First-principles data

Within HSE06+D3, a sheet of LaHBr2 (space group P63/mmc) (1 layer) is found to have a cleaving energy of 0.16 J/m^2.